## rhombohedral Np3Ba4KO12 (R-3, #148)
r²SCAN+U results
net spin moment: 0.30 μ_B/atom

## monoclinic CrPb2F7 (P21/c, #14)
r²SCAN+U shifted to the HSE06 gap results
principal index of refraction at λ = 589 nm with vibration direction 38° from c: 1.73
real part of the refractive index for E ∥ b at 589 nm: 1.75
refractive index n at 39° from [100] (λ = 589 nm): 1.75

## orthorhombic Al2PbS4 (Cccm, #66)
DFT (r2SCAN) results
B: 41.9 GPa

## Pb2GeI6 (R-3m)
r²SCAN+rVV10 results
hole effective mass mh* in the (001) plane: 1.9 m_0
m*h,∥c: 1.9 m_0